Computed values

With r2SCAN meta-GGA, we obtain for Na2Th2Ir5Si5 (P4/nmm) a magnetic moment per atom of 0.00 μB/atom.
With WC, we obtain for FeGe2 (I4/mcm) (+1.5% uniaxial strain along [001], other dimensions held) a magnetic moment per atom of 0.40 μB/atom.
With HSE06 hybrid DFT, we obtain for Ruddlesden-Popper PbBa2O4 a magnetic moment per atom of 0.00 μB/atom.
Calculations on Ti2CoGa3 (P4/mmm) with r²SCAN+rVV10 yield a magnetic moment per atom of 0.12 μB/atom.
Calculations on monoclinic Ac2CeTl3Te6 (#12) with r²SCAN+rVV10 yield a magnetic moment per atom of 0.08 μB/atom.
With r2SCAN meta-GGA, we obtain for orthorhombic Cu3RhHf4 (#47) a magnetic moment per atom of 0.00 μB/atom.
Calculations on a cubic GaRh2Mn(110) slab (#225) (8.4 Å film) with DFT-LDA yield a magnetic moment per atom of 1.03 μB/atom.
Calculations on rhombohedral SnTi2La4O12 (#148) with r2SCAN meta-GGA yield a magnetic moment per atom of 0.00 μB/atom.